Computed values

With r2SCAN, we obtain for the palladium silicide Pd5Si2 (space group No. 15) a cell volume of 411.6 Å³ and a number of formula units Z of 4.

Calculations on Ti2S3 (space group C2/m) with r2SCAN yield a volume of the conventional unit cell (Z = 4) of 349.6 Å³ and a volume per atom of 17.48 Å³.